Computed values

Formula  Space group  Method  Result
BaYCuTeSe2  Cmcm, orthorhombic  r²SCAN+rVV10  E above hull 33 meV/atom; cohesive energy per atom 4.80 eV atom⁻¹; theoretical density 5.68 g cm⁻³; E_form (SOC) -1.695 eV atom⁻¹
NaLiReF6  P-31c  r²SCAN  E above hull 11 meV/atom; cohesive energy per atom 4.44 eV atom⁻¹; theoretical density 4.78 g cm⁻³; E_form (SOC) -2.714 eV atom⁻¹
RbBaMnO4  Pnma, orthorhombic  r²SCAN+U  E above hull 0.0 meV/atom; theoretical density 4.74 g cm⁻³
C16H17NO2  P-1  r²SCAN+rVV10  E above hull 139 meV/atom; cohesive energy per atom 4.99 eV atom⁻¹; theoretical density 1.39 g cm⁻³